Computed values

V5Te8 (C2/m); DFT-PBEsol; volume of the conventional unit cell 606.1 Å³; number of atoms in the cell 26
hexagonal CaAlO4B (P-6, #174); DFT-r2SCAN; cell volume (7 atoms) 73.57 Å³
cubic Cd4STe3 (P-43m, #215); Stillinger-Weber (force field); unit cell volume 252.1 Å³; number of formula units Z 1; volume per atom 31.52 Å³
rhombohedral PbInTlCaCl6 (R3, #146); PET-OMat-S (machine-learned potential); unit cell volume (hexagonal axes, Z = 3) 993.1 Å³